First-principles data

r2SCAN gives F6 Si1 Tl2 Xe1 [I4/mmm] a magnetic moment of 0.00 μB per formula unit.
r2SCAN predicts that beta-DyAl3 [R-3m] (remark: 4f moments left out) has a magnetic moment of 0.00 μB/formula unit.
r²SCAN+rVV10 gives B3 Re4 Ta2 [Ima2] a magnetic moment of 0.00 μB/formula unit.
r2SCAN predicts that B1 Ru1 [P63/mmc] has a total spin moment of 0.00 μB per formula unit.
r2SCAN predicts that Cl1 O4 P1 Sn2 [Ama2] has a magnetic moment of 0.00 μB per formula unit.
r2SCAN predicts that N3 Sc2 Ti1 [C2/m] has a total magnetic moment of 0.00 μB per formula unit.
PBEsol predicts that Fe3Co6GeSi2 [P-3m1] (remark: another spin order may be lower) has a net magnetic moment per f.u. of 16.29 μ_B.
r²SCAN+rVV10 predicts that VSe2I2 [C2/m] has a total moment μ_tot of 0.00 μB per formula unit.